Computed values

formula, symmetry, system, method, E_ads of CO (HSE06+D4) [eV]
Zr5TaC6, "C2/m, no. 12", (10-1) facet, the study of adsorption in HSE06+D4 (starting from r²SCAN's structures), -1.64